DFT-r2SCAN run on Ti2Ta3W2N8 [P63/mmc, hexagonal] finished: unit cell volume (Z = 2) = 320.4 Å³, volume per atom = 10.68 Å³